Simulation summary

1. MgPtAu (space group Cm, No. 8): r²SCAN mean Bader atomic volume of magnesium 5.3 Å3, mean Bader atomic volume of platinum 22.7 Å3, mean Bader atomic volume of gold 20.6 Å3
2. La₃Rh₇Sn₂ (space group R3̄m, No. 166): r²SCAN E_f -0.66 eV per atom
3. BiAsO₄ (space group P2₁/c, No. 14): r²SCAN wavenumber of the most intense Raman band 838 cm^-1, area % of the strongest Raman peak 18, Raman efficiency (strongest line) 260 ×10⁻⁹ per cm per sr, spectrally integrated Raman efficiency (all bands) 1500 ×10⁻⁹ per cm per sr, average electronic dielectric constant 4.55
4. K₃PmY₂Te₆ (space group C2/m, No. 12): r2SCAN+rVV10 volume 35.5 A^3/atom
5. Hg₂GeSiP₄ (space group I4̄, No. 82): r²SCAN occupation n_3p per P atom 4.0, band center ε_3p − E_VBM of occupied P states -3.35 eV
6. FeSbO4 (space group I41md): r2SCAN+U volume 11.1 A^3/atom
7. LiSr2NTe (space group P4/mmm): r²SCAN volume 23.9 A^3/atom
8. F-43m AlSb(110) on P21/c As2Se3(010): r2SCAN+rVV10 with HSE06 band edges valence band step from As₂Se₃ to AlSb 0.756 eV, conduction band step from As₂Se₃ to AlSb 0.345 eV
9. NiRh₂Pd₂ (space group P3̄m1, No. 164): r²SCAN ρλ figure of merit along the worst transport axis 13.3 ×10⁻¹⁶ Ω m², spin polarization of the current 10 %
10. Ba₂ZnMoN₄ (space group Pmmn, No. 59): HSE computed min. direct gap 2.10 eV, computed E_g^SOC 2.11 eV
11. Cu₂Mg₂PH₄Cl₇ (space group Pc, No. 7): HSE computed min. direct gap 4.07 eV
12. CsOsRhP₂ (space group I4̄m2, No. 119): r²SCAN electronic density of states at the Fermi level N(E_F) 0.25 per eV per atom
13. Sc₄Pd₃Ga₁₆ (space group P4/mmm, No. 123): r²SCAN ρλ figure of merit along the worst transport axis 42.5 ×10⁻¹⁶ Ω m²
14. P63/mmc La(0001) on Fm-3m CaTe(100): r2SCAN+rVV10 (remark: this method failed a lab check: work of separation) work per unit area to separate the interface into two free surfaces 0.89 J/m^2
15. PdCu on GaAs(110): r2SCAN with HSE06 band edges (remark: this method failed its lab check) electron injection barrier 0.57 eV, hole injection barrier 0.66 eV
16. RuIr6Ga (space group P4/mmm), 99Ru Mössbauer spectrum: r²SCAN δ(Ru) relative to metallic Ru -0.15 mm/s, quadrupole coupling eQV_zz at the Ru site -0.10 mm/s, principal EFG component V_zz at the Ru site -1.30 ×10²¹ V/m², EFG asymmetry (Ru) 0.00
17. KIn₂O₃ (space group I4/mmm, No. 139): r²SCAN Fröhlich α_e 1.48, large electron polaron binding energy 76.2 meV, effective mass of the large electron polaron 0.429 m_0, average LO phonon energy 50 meV, electronic dielectric constant used for the polaron calculation 3.86
18. FePt9In2 (space group P4/mmm): r²SCAN magnitude of the spin contribution to the iron magnetic moment in the presence of SOC 3.61 μB, net spin magnetic moment including spin–orbit interaction 4.85 μB per formula unit
19. Au₂AgZn (space group Cmmm, No. 65): GGA-PBEsol volume 16.2 A^3/atom
20. Hg₂SnSiP₄ (space group I4̄, No. 82): r²SCAN m_h* (harmonic average over directions) 0.189 m_0, G_Hill 37.70 GPa, polycrystalline Young's modulus (Hill) 96.74 GPa, c11 108.6 GPa, c12 54.90 GPa
21. SrGa₂As₂ (space group P2/m, No. 10), neutral gallium vacancy (V_Ga), site 2n at 0.39 0.5 0.72, Ga-rich: r²SCAN E_f 2.08 eV
22. RaAc₂MnS₅ (space group I4/mcm, No. 140): r2SCAN+rVV10 average on-site plus induced spin moment μ_s per Mn 5 μB
23. LiPd(101̄0)/Ba₂ZnAs₂(110) interface: r2SCAN+rVV10 (remark: this method failed a lab check: work of separation) work per unit area to separate the interface into two free surfaces 1.30 J/m^2
24. VPt₂S₆ (space group R3̄, No. 148), spins alternating (10-10) planes: HISS highest spin magnetic moment among all atomic sites 1.071 μB